r²SCAN+rVV10 predicts that SrBi<sub>2</sub>Ta<sub>2</sub>O<sub>9</sub>(100) (Cmc2<sub>1</sub>) deposited on BaTiO<sub>3</sub>(100) (Amm2) has a work of separation of 1.59 J/m², a shortest distance across of 1.87 Å and an interface dipole of 1.62 eV.